DFT results

We ran DFT (r2SCAN) on monoclinic Au2 La6 N1 Ni1 [P2₁/c, #14] and found that its NN La–N separation is 2.58 angstrom, its NN La–Ni separation is 2.81 angstrom and its NN La–Au separation is 3.10 angstrom.
When CsTlMn2Cl6 [C2/c] is calculated with r2SCAN+U+rVV10, the NN Mn–Cl separation is 2.32 angstrom, the NN Tl–Cl separation is 3.08 angstrom and the NN Cs–Cl separation is 3.45 angstrom.
We ran r2SCAN+rVV10 on triclinic C₅H₉NO₆P₂S [P1̄, #2] and found that its NN H–O separation is 1.00 angstrom, its NN H–N separation is 1.05 angstrom, its NN C–H separation is 1.08 angstrom, its NN C–N separation is 1.33 angstrom, its NN P–O separation is 1.49 angstrom and its NN C–S separation is 1.70 angstrom.
When trigonal Ba1 Cl6 Hg1 Pb1 [P3̄1c, #163] is calculated with r2SCAN+rVV10, the NN Hg–Cl separation is 2.68 angstrom, the NN Pb–Cl separation is 2.88 angstrom and the NN Ba–Cl separation is 3.07 angstrom.
We ran r2SCAN+U on MnV3(PO4)6 [P1] and found that its NN P–O separation is 1.51 angstrom, its NN V–O separation is 1.81 angstrom and its NN Mn–O separation is 1.87 angstrom.
When MgHgSe2 [P3m1] is calculated with r2SCAN+rVV10, the NN Mg–Se separation is 2.58 angstrom and the NN Hg–Se separation is 2.65 angstrom.
When triclinic C₉H₁₁Cl₃N₂O₅ [P1̄, #2] is calculated with r2SCAN+rVV10, the NN C–Cl separation is 1.77 angstrom.
When HoCrO4Br [C2/m] is calculated with DFT (r2SCAN), the NN Cr–O separation is 1.62 angstrom, the NN Ho–O separation is 2.29 angstrom and the NN Ho–Br separation is 2.84 angstrom.
When VPd5Au4 [P4/mmm] is calculated with DFT (r2SCAN), the NN V–Pd separation is 2.67 angstrom, the smallest gold–gold separation d_min is 2.82 angstrom and the smallest palladium–palladium separation d_min is 2.82 angstrom.
We ran DFT (r2SCAN) on Y2Mg2Cu3 [C2/m] and found that its smallest copper–copper separation d_min is 2.39 angstrom, its NN Mg–Cu separation is 2.58 angstrom and its NN Y–Cu separation is 2.72 angstrom.
We ran DFT (r2SCAN) on β-CuSe and found that its NN Cu–Se separation is 2.29 angstrom.
When monoclinic Cr3 S2 Se2 [C2/m, #12] is calculated with DFT (r2SCAN), the NN Cr–S separation is 2.39 angstrom and the NN Cr–Se separation is 2.59 angstrom.
We ran DFT (r2SCAN) on tetragonal Au1 Ca2 Ga3 Zn4 [P4̄m2, #115] and found that its NN Zn–Ga separation is 2.45 angstrom, its NN Au–Zn separation is 2.58 angstrom and its NN Ca–Zn separation is 3.20 angstrom.
We ran DFT (r2SCAN) on Er3Pt [Pnma] and found that its NN Er–Pt separation is 2.76 angstrom.
We ran DFT (r2SCAN) on monoclinic Ag2 Fe1 Sc8 [C2/m, #12] and found that its NN Sc–Fe separation is 2.61 angstrom and its NN Sc–Ag separation is 2.71 angstrom.
When rhombohedral Np1 Rb3 Te8 Y3 [R3̄m, #166] is calculated with r2SCAN+rVV10, the NN Np–Te separation is 3.08 angstrom, the NN Y–Te separation is 3.09 angstrom and the NN Rb–Te separation is 3.62 angstrom.
We ran DFT (r2SCAN) on rhombohedral Ca1 Sc1 Se2 [R3̄m, #166] and found that its NN Sc–Se separation is 2.77 angstrom and its NN Ca–Se separation is 2.91 angstrom.
We ran DFT (r2SCAN) on orthorhombic In2 Mg1 Pt2 [Pmmn, #59] and found that its NN Pt–In separation is 2.74 angstrom and its NN Mg–Pt separation is 2.75 angstrom.
When MgAl6O10 [Cm] is calculated with DFT (r2SCAN), the NN Al–O separation is 1.73 angstrom and the NN Mg–O separation is 1.87 angstrom.
We ran DFT (r2SCAN) on cubic In1 O6 Sr2 Ta1 [Fm3̄m, #225] and found that its NN Ta–O separation is 1.97 angstrom, its NN In–O separation is 2.12 angstrom and its NN Sr–O separation is 2.89 angstrom.
When tetragonal Ga1 Ru1 Y2 [P4/mmm, #123] is calculated with DFT (r2SCAN), the NN Y–Ga separation is 3.01 angstrom and the NN Y–Ru separation is 3.01 angstrom.
We ran DFT (r2SCAN) on orthorhombic Co4 Ga3 Sc2 [Cmce, #64] and found that its NN Co–Ga separation is 2.43 angstrom and its NN Sc–Co separation is 2.69 angstrom.
We ran DFT (r2SCAN) on tetragonal Ce1 Ge2 Mg1 Pd1 [I4̄m2, #119] and found that its smallest germanium–germanium separation d_min is 2.47 angstrom, its NN Mg–Ge separation is 2.62 angstrom, its NN Pd–Ge separation is 2.62 angstrom and its NN Ce–Ge separation is 3.22 angstrom.
When triclinic Ni1 O18 V11 [P1, #1] is calculated with r2SCAN+U, the NN V–O separation is 1.93 angstrom and the NN Ni–O separation is 2.01 angstrom.
We ran DFT (r2SCAN) on SrRh2Ga2 [I4/mmm] and found that its NN Rh–Ga separation is 2.46 angstrom and its NN Sr–Rh separation is 3.34 angstrom.
When monoclinic Ba1 Bi2 [C2/m, #12] is calculated with r2SCAN+rVV10, the smallest bismuth–bismuth separation d_min is 3.10 angstrom and the NN Ba–Bi separation is 3.55 angstrom.
When cubic Co1 Fe1 La2 O6 [Fm3̄m, #225] is calculated with r2SCAN+U, the NN Co–O separation is 1.89 angstrom, the NN Fe–O separation is 1.96 angstrom and the NN La–O separation is 2.72 angstrom.
When rhombohedral B2 Ni1 O6 Tl1 [R3̄, #148] is calculated with r2SCAN+U, the NN B–O separation is 1.37 angstrom, the NN Ni–O separation is 1.98 angstrom and the NN Tl–O separation is 2.27 angstrom.
When antiperovskite Mn₃NiN is calculated with DFT (r2SCAN), the NN Mn–N separation is 1.94 angstrom and the NN Mn–Ni separation is 2.74 angstrom.
When orthorhombic Ca3 Pd3 Pt1 [Cmcm, #63] is calculated with DFT (r2SCAN), the smallest palladium–palladium separation d_min is 2.62 angstrom, the NN Pd–Pt separation is 2.65 angstrom and the NN Ca–Pd separation is 2.88 angstrom.
When triclinic Cr1 Mn2 O24 P6 V3 [P1, #1] is calculated with r2SCAN+U, the NN P–O separation is 1.50 angstrom, the NN V–O separation is 1.84 angstrom, the NN Cr–O separation is 1.93 angstrom and the NN Mn–O separation is 2.19 angstrom.
We ran DFT (r2SCAN) on tetragonal Cu4 Mn1 Te4 [I4̄2m, #121] and found that its NN Cu–Te separation is 2.54 angstrom and its NN Mn–Te separation is 2.69 angstrom.